Simulation summary

CaScSn (P4/nmm) / DFT-r2SCAN / Sc spin moment magnitude (with SOC): 0.51 Bohr magnetons / total m_s (with SOC): 1.00 μB per formula unit
AgHg₂InSe₄ (Cm) / DFT-HSE06 / calculated smallest direct gap: 0.23 eV
Cd₃Zn₂S₄Se (R3m), -1% uniaxial strain along [11-20] / BEEF-vdW / calculated lowest direct band-gap energy E_dir: 0.643 eV
CuPbF₆ (P-3) / DFT-r2SCAN / formation energy per atom: -1.94 eV/atom
Ti₂P (Pnma) / DFT-r2SCAN / formation energy per atom: -1.17 eV/atom
K₃Ge(OH)S₃·H₂O (P-1), Al_{Ge}, in equilibrium with the phases into which the crystal would decompose / r2SCAN with HSE06 band edges (remark: further charges may be stable) / defect formation enthalpy with the Fermi energy at midgap: 2.23 eV
HgP2 (Pna21), +1.5% uniaxial strain along [001], other dimensions held / DFT-r2SCAN / wavenumber of the lowest-lying optical phonon at the Brillouin zone centre (negative if imaginary): 40.97 cm⁻¹ / orientationally averaged electronic relative permittivity ε_r,∞: 11.71 / direction-averaged n(0): 3.423
Zr₃Ni₁₂Al (P4/mmm) / DFT-r2SCAN / density of states at the Fermi level: 0.31 per eV per atom